{"compound": "HgAl2Se4", "space_group": "Fd-3m", "method": "HSE06 + SOC", "undoped conductivity over relaxation time (900 K) [×10¹⁸ per Ω m s]": 0.0034}
{"compound": "SnMg4Ge", "space_group": "R-3m, No. 166", "method": "r²SCAN + SOC", "remark": "The undoped crystal's own electrons and holes change the coefficient by 10 μV/K or more up to 10¹⁹ per cm³ at 300 K, up to 10¹⁹ at 600 K and up to 10²⁰ at 900 K, and the second set's often at heavier doping and lower temperature too. Those values, of which some even have their sign reversed, hang on the gap, and on giving electrons and holes the same relaxation time. r2SCAN usually makes a gap too narrow. HSE06 gives these bands a gap of 0.13 eV", "undoped conductivity over relaxation time (a, 300 K) [×10¹⁸ per Ω m s]": 0.45, "undoped conductivity over relaxation time (a, 600 K) [×10¹⁸ per Ω m s]": 2.6, "undoped conductivity over relaxation time (a, 900 K) [×10¹⁸ per Ω m s]": 6.6, "undoped conductivity over relaxation time (c, 300 K) [×10¹⁸ per Ω m s]": 0.19, "undoped conductivity over relaxation time (c, 600 K) [×10¹⁸ per Ω m s]": 1.3, "undoped conductivity over relaxation time (c, 900 K) [×10¹⁸ per Ω m s]": 3.7}
{"compound": "ThSiSe", "space_group": "I4/mmm, No. 139", "method": "HSE06 + SOC", "undoped conductivity over relaxation time (600 K) [×10¹⁸ per Ω m s]": 190, "undoped conductivity over relaxation time (900 K) [×10¹⁸ per Ω m s]": 220}
{"compound": "Ag3SiF7", "space_group": "Cm, No. 8", "method": "r²SCAN + SOC", "remark": "The undoped crystal's own electrons and holes change the coefficient by 10 μV/K or more up to 10¹⁸ per cm³ at 900 K, and the second set's often at heavier doping and lower temperature too. Those values hang on the gap, and on giving electrons and holes the same relaxation time. r2SCAN usually makes a gap too narrow. HSE06 gives these bands a gap of 2.96 eV; The holes are so heavy that they may hop rather than move in bands, which the calculation assumes", "undoped conductivity over relaxation time (best conducting, 900 K) [×10¹⁸ per Ω m s]": 0.00071, "undoped conductivity over relaxation time (second, 900 K) [×10¹⁸ per Ω m s]": 0.00070, "undoped conductivity over relaxation time (third, 900 K) [×10¹⁸ per Ω m s]": 0.00064}
{"compound": "In2TeSe4", "space_group": "I4/m, No. 87", "method": "r²SCAN + SOC", "undoped conductivity over relaxation time (a, 900 K) [×10¹⁸ per Ω m s]": 0.0011, "undoped conductivity over relaxation time (c, 900 K) [×10¹⁸ per Ω m s]": 0.0011}
{"compound": "Mg5BaSi3", "space_group": "Cmcm, No. 63", "method": "HSE06 + SOC", "undoped conductivity over relaxation time (c, 300 K) [×10¹⁸ per Ω m s]": 0.39, "undoped conductivity over relaxation time (c, 600 K) [×10¹⁸ per Ω m s]": 1.9, "undoped conductivity over relaxation time (c, 900 K) [×10¹⁸ per Ω m s]": 4.2}
{"compound": "In5CuSe4S4", "space_group": "P-42m, No. 111", "method": "r²SCAN + SOC", "remark": "The undoped crystal's own electrons and holes change the coefficient by 10 μV/K or more up to 10¹⁹ per cm³ at 600 K and up to 10²⁰ at 900 K, and the second set's often at heavier doping and lower temperature too. Those values, of which some even have their sign reversed, hang on the gap, and on giving electrons and holes the same relaxation time. r2SCAN usually makes a gap too narrow. HSE06 gives these bands a gap of 1.34 eV; The holes are so heavy that they may hop rather than move in bands, which the calculation assumes", "undoped conductivity over relaxation time (a, 600 K) [×10¹⁸ per Ω m s]": 0.036, "undoped conductivity over relaxation time (a, 900 K) [×10¹⁸ per Ω m s]": 0.42, "undoped conductivity over relaxation time (c, 600 K) [×10¹⁸ per Ω m s]": 0.033, "undoped conductivity over relaxation time (c, 900 K) [×10¹⁸ per Ω m s]": 0.38}
{"compound": "InSb2Se", "space_group": "C2/m, No. 12", "method": "r²SCAN + SOC", "remark": "The undoped crystal's own electrons and holes change the coefficient by 10 μV/K or more up to 10¹⁹ per cm³ at 300 K, up to 10²⁰ at 600 K and up to 10²⁰ at 900 K, and the second set's often at heavier doping and lower temperature too. Those values hang on the overlap, and on giving electrons and holes the same relaxation time. r2SCAN can close a real gap. HSE06 gives these bands a gap of 0.17 eV", "undoped conductivity over relaxation time (third, 300 K) [×10¹⁸ per Ω m s]": 0.61, "undoped conductivity over relaxation time (third, 600 K) [×10¹⁸ per Ω m s]": 1.5, "undoped conductivity over relaxation time (third, 900 K) [×10¹⁸ per Ω m s]": 2.6}
{"compound": "ZnCaSrAsP", "space_group": "Cmc2_1, No. 36", "method": "HSE06 + SOC", "undoped conductivity over relaxation time (a, 900 K) [×10¹⁸ per Ω m s]": 0.0017, "undoped conductivity over relaxation time (b, 900 K) [×10¹⁸ per Ω m s]": 0.00040, "undoped conductivity over relaxation time (c, 900 K) [×10¹⁸ per Ω m s]": 0.00067}
{"compound": "BiAgCaSr", "space_group": "F-43m, No. 216", "method": "r²SCAN + SOC", "remark": "The undoped crystal's own electrons and holes change the coefficient by 10 μV/K or more up to 10¹⁹ per cm³ at 300 K, up to 10²⁰ at 600 K and up to 10²⁰ at 900 K, and the second set's often at heavier doping and lower temperature too. Those values, of which some even have their sign reversed, hang on the gap, and on giving electrons and holes the same relaxation time. r2SCAN usually makes a gap too narrow. HSE06 gives these bands a gap of 0.05 eV", "undoped conductivity over relaxation time (300 K) [×10¹⁸ per Ω m s]": 3.4, "undoped conductivity over relaxation time (600 K) [×10¹⁸ per Ω m s]": 14, "undoped conductivity over relaxation time (900 K) [×10¹⁸ per Ω m s]": 30}
{"compound": "MoLa3N5", "space_group": "I4/mcm, No. 140", "method": "r²SCAN + SOC", "remark": "The undoped crystal's own electrons and holes change the coefficient by 10 μV/K or more up to 10¹⁹ per cm³ at 900 K, and the second set's often at heavier doping and lower temperature too. Those values hang on the gap, and on giving electrons and holes the same relaxation time. r2SCAN usually makes a gap too narrow. HSE06 gives these bands a gap of 1.48 eV", "undoped conductivity over relaxation time (a, 600 K) [×10¹⁸ per Ω m s]": 0.0016, "undoped conductivity over relaxation time (a, 900 K) [×10¹⁸ per Ω m s]": 0.068, "undoped conductivity over relaxation time (c, 600 K) [×10¹⁸ per Ω m s]": 0.00041, "undoped conductivity over relaxation time (c, 900 K) [×10¹⁸ per Ω m s]": 0.018}
{"compound": "NdLi3Sb2", "space_group": "P-3m1, No. 164", "method": "r²SCAN + SOC", "remark": "The undoped crystal's own electrons and holes change the coefficient by 10 μV/K or more up to 10¹⁹ per cm³ at 300 K, up to 10²⁰ at 600 K and up to 10²⁰ at 900 K, and the second set's often at heavier doping and lower temperature too. Those values, of which some even have their sign reversed, hang on the overlap, and on giving electrons and holes the same relaxation time. r2SCAN can close a real gap. In the DFT code and without spin-orbit coupling, HSE06 gives these bands a gap of 0.07 eV", "undoped conductivity over relaxation time (300 K) [×10¹⁸ per Ω m s]": 7.1, "undoped conductivity over relaxation time (600 K) [×10¹⁸ per Ω m s]": 10, "undoped conductivity over relaxation time (900 K) [×10¹⁸ per Ω m s]": 14}
{"compound": "RhAsS4", "space_group": "C2/m, No. 12", "method": "r²SCAN + SOC", "remark": "The undoped crystal's own electrons and holes change the coefficient by 10 μV/K or more up to 10¹⁹ per cm³ at 900 K, and the second set's often at heavier doping and lower temperature too. Those values hang on the gap, and on giving electrons and holes the same relaxation time. r2SCAN usually makes a gap too narrow. HSE06 gives these bands a gap of 1.41 eV", "undoped conductivity over relaxation time (600 K) [×10¹⁸ per Ω m s]": 0.0019, "undoped conductivity over relaxation time (900 K) [×10¹⁸ per Ω m s]": 0.064}
{"compound": "Ge2AsS2", "space_group": "C2/m", "method": "HSE06 + SOC", "undoped conductivity over relaxation time (300 K) [×10¹⁸ per Ω m s]": 140, "undoped conductivity over relaxation time (600 K) [×10¹⁸ per Ω m s]": 130, "undoped conductivity over relaxation time (900 K) [×10¹⁸ per Ω m s]": 130}
{"compound": "NbCu2AgSe4", "space_group": "P-42m, No. 111", "method": "r²SCAN + SOC", "undoped conductivity over relaxation time (a, 900 K) [×10¹⁸ per Ω m s]": 0.0013, "undoped conductivity over relaxation time (c, 900 K) [×10¹⁸ per Ω m s]": 0.0015}
{"compound": "IrNdSi3", "space_group": "I4mm, No. 107", "method": "r²SCAN + SOC", "remark": "The undoped crystal's own electrons and holes change the coefficient by 10 μV/K or more up to 10²¹ per cm³ at 300 K, up to 10²¹ at 600 K and up to 10²¹ at 900 K, and the second set's often at heavier doping and lower temperature too. Those values hang on the overlap, and on giving electrons and holes the same relaxation time. In the DFT code and without spin-orbit coupling, HSE06 gives these bands no gap", "undoped conductivity over relaxation time (a, 300 K) [×10¹⁸ per Ω m s]": 330, "undoped conductivity over relaxation time (a, 600 K) [×10¹⁸ per Ω m s]": 330, "undoped conductivity over relaxation time (a, 900 K) [×10¹⁸ per Ω m s]": 340, "undoped conductivity over relaxation time (c, 300 K) [×10¹⁸ per Ω m s]": 310, "undoped conductivity over relaxation time (c, 600 K) [×10¹⁸ per Ω m s]": 310, "undoped conductivity over relaxation time (c, 900 K) [×10¹⁸ per Ω m s]": 310}
{"compound": "SnNS", "space_group": "P2_1/c, No. 14", "method": "r²SCAN + SOC", "undoped conductivity over relaxation time (900 K) [×10¹⁸ per Ω m s]": 0.00093}
{"compound": "antiperovskite BiMg3N", "method": "HSE06 + SOC", "undoped conductivity over relaxation time (600 K) [×10¹⁸ per Ω m s]": 0.0023, "undoped conductivity over relaxation time (900 K) [×10¹⁸ per Ω m s]": 0.055}
{"compound": "CdCu2GeSe2S2", "space_group": "C2, No. 5", "method": "r²SCAN + SOC", "remark": "The undoped crystal's own electrons and holes change the coefficient by 10 μV/K or more up to 10¹⁸ per cm³ at 600 K and up to 10¹⁹ at 900 K, and the second set's often at heavier doping and lower temperature too. Those values, of which some even have their sign reversed, hang on the gap, and on giving electrons and holes the same relaxation time. r2SCAN usually makes a gap too narrow. HSE06 gives these bands a gap of 1.18 eV", "undoped conductivity over relaxation time (best conducting, 300 K) [×10¹⁸ per Ω m s]": 0.00040, "undoped conductivity over relaxation time (best conducting, 600 K) [×10¹⁸ per Ω m s]": 0.080, "undoped conductivity over relaxation time (best conducting, 900 K) [×10¹⁸ per Ω m s]": 0.56, "undoped conductivity over relaxation time (second, 300 K) [×10¹⁸ per Ω m s]": 0.00033, "undoped conductivity over relaxation time (second, 600 K) [×10¹⁸ per Ω m s]": 0.068, "undoped conductivity over relaxation time (second, 900 K) [×10¹⁸ per Ω m s]": 0.50}
{"compound": "m-GaTe", "method": "r²SCAN + SOC", "undoped conductivity over relaxation time (600 K) [×10¹⁸ per Ω m s]": 2.9e-05, "undoped conductivity over relaxation time (900 K) [×10¹⁸ per Ω m s]": 0.0034}
{"compound": "Ba3Rh(CN)3", "space_group": "P63/m", "method": "HSE06 + SOC", "undoped conductivity over relaxation time (a, 600 K) [×10¹⁸ per Ω m s]": 0.00078, "undoped conductivity over relaxation time (a, 900 K) [×10¹⁸ per Ω m s]": 0.028, "undoped conductivity over relaxation time (c, 600 K) [×10¹⁸ per Ω m s]": 0.00075, "undoped conductivity over relaxation time (c, 900 K) [×10¹⁸ per Ω m s]": 0.029}
{"compound": "Sr3BaSi2", "space_group": "Pmc2_1, No. 26", "method": "HSE06 + SOC", "undoped conductivity over relaxation time (a, 300 K) [×10¹⁸ per Ω m s]": 6.4e-05, "undoped conductivity over relaxation time (a, 600 K) [×10¹⁸ per Ω m s]": 0.036, "undoped conductivity over relaxation time (a, 900 K) [×10¹⁸ per Ω m s]": 0.39, "undoped conductivity over relaxation time (b, 300 K) [×10¹⁸ per Ω m s]": 9.7e-06, "undoped conductivity over relaxation time (b, 600 K) [×10¹⁸ per Ω m s]": 0.0065, "undoped conductivity over relaxation time (b, 900 K) [×10¹⁸ per Ω m s]": 0.083}
{"compound": "Ca2BaSb2", "space_group": "P-3m1, No. 164", "method": "r²SCAN + SOC", "remark": "The undoped crystal's own electrons and holes change the coefficient by 10 μV/K or more up to 10¹⁸ per cm³ at 900 K, and the second set's often at heavier doping and lower temperature too. Those values hang on the gap, and on giving electrons and holes the same relaxation time. r2SCAN usually makes a gap too narrow. HSE06 gives these bands a gap of 1.62 eV", "undoped conductivity over relaxation time (a, 900 K) [×10¹⁸ per Ω m s]": 0.0021, "undoped conductivity over relaxation time (c, 900 K) [×10¹⁸ per Ω m s]": 0.0014}
{"compound": "PbFCl-type NdSeF", "method": "HSE06", "undoped conductivity over relaxation time (a, 900 K) [×10¹⁸ per Ω m s]": 0.00021, "undoped conductivity over relaxation time (c, 900 K) [×10¹⁸ per Ω m s]": 4.1e-05}